DFT results

When ZrNi4Pd (#216) is calculated with r2SCAN meta-GGA, the logarithmic volume derivative of the magnetic moment is 2.13 and the K is 200 GPa.